{"formula": "hexagonal TaTe2", "sg": "P-6m2, hexagonal", "xc": "r2SCAN+rVV10", "formation energy from the elements [eV atom⁻¹]": -0.40}